{"formula": "Ir2Sr3Sb4", "sg": "C2/m, monoclinic", "xc": "HSE06", "calculated band gap with spin-orbit coupling [eV]": 0.00}